Computed values

With hybrid DFT (HSE06), we obtain for Mn3AgAsTe2 [P4/nmm] a calculated band gap of 1.45 eV.
With hybrid DFT (HSE06), we obtain for C22H16O [P-1] a calculated band gap of 2.72 eV.
Calculations on C16H26N2S2 [P-1] with r2SCAN+rVV10 yield a calculated band gap of 3.30 eV.
Calculations on Ca8Co3O28Si8Zn [P-4] with hybrid DFT (HSE06) yield a calculated band gap of 4.44 eV.
Calculations on C4H4CuN4O6 [Pmna] with hybrid DFT (HSE06) yield a calculated band gap of 3.79 eV.
With r2SCAN+SOC, we obtain for CuPt2(100) surface [Cmcm] (7.5 Å film) a calculated band gap of 0.00 eV.
Calculations on La2V2N3 [C2/m] with hybrid DFT (HSE06) yield a calculated band gap of 0.00 eV.
With DFT (PBEsol), we obtain for MgZn2CdS3Se [Cm] a calculated band gap of 1.46 eV.